First-principles data

We ran DFT-PBEsol on Ba2CdSb2 (Cmc2_1) and found that its unit cell volume (Z = 4) is 733.0 Å³ and its volume per atom is 36.65 Å³.
When CaMg2Hg2 (I4/mmm) is calculated with DFT (r2SCAN), the volume of the unit cell is 246.6 Å³ and the number of atoms in the cell is 10.